First-principles data

- Sn2Si5C (#82), under biaxial strain of +1.2% in the (001) plane: r2SCAN lattice parameter a 5.549 Å, c-axis length 10.45 Å, ρ_calc 4.024 g/cm3, mean nearest-neighbour distance 2.168 Å, minimum first-shell distance around Si 1.951 Å, first-shell Si bond distance (max.) 2.364 Å